Simulation summary

crystal; space group; case; functional; remark; result
Sc4C3; I-43d; carriers: electrons; full matrix elements in PBEsol, on HSE06's bands; -; electron mobility from full matrix elements 250 cm²/(V s)
Al4CO4; #36; ε_[010] = -1%, uniaxial; r²SCAN; -; static permittivity 5.9
LiYSe2; #166; -; r²SCAN; -; "electron mass (in the ab plane) 0.43 m_e; electron mass (along c) 0.56 m_e"
NaBH4; P42/nmc; holes; HSE06 + SOC; -; "Seebeck coefficient at 300 K (doping 1e+18 per cm³) 665 μV/K; Seebeck coefficient at 300 K (doping 1e+19 per cm³) 467 μV/K; Seebeck coefficient at 300 K (doping 1e+20 per cm³) 274 μV/K; Seebeck coefficient at 300 K (doping 1e+21 per cm³) 117 μV/K"
ZrTeS4; #12; -; LDA; doubtful: it includes the strain energy of another functional's geometry; energy of formation -0.85 eV per atom
1T-VSe2; -; under biaxial strain of +1.6% in the (0001) plane, other dimensions fixed; r²SCAN+D3(BJ)+SOC; -; net moment 0.36 μB per atom
ZrNb2C2; #71; -; r²SCAN; -; "highest mode slope 2.8 cm-1/GPa; highest mode Gruneisen parameter 0.92; least Gruneisen parameter of modes from 50 cm-1 0.75; bulk modulus 199 GPa"
Fe2PtNi9; P4/mmm; -; MACE-MPA-0 (machine-learned potential); -; lowest optical phonon at the zone centre (negative if imaginary) 91.30 cm⁻¹
(H3O)CF3SO3; P21/c; -; r²SCAN+rVV10 shifted to the HSE06 gap; -; "onset of direct absorption at 1 per μm 9.16 eV; calculated onset above band gap 0.56 eV; onset of direct absorption at 10 per μm 9.48 eV; direct absorption at 589 nm 0.00 per μm; efficiency of an ideal solar cell 0.5 μm thick by direct absorption 0.0 %"
Ra(OH)2·H2O; #11; -; r²SCAN; -; distance to the next valence band 0.00 eV
BaPtP(100) surface; #198; BaPt termination above P; r²SCAN; -; surface energy 0.81 J/m²
filled skutterudite CeRu4P12; -; -; rev-vdW-DF2; -; net moment 0.00 μB per atom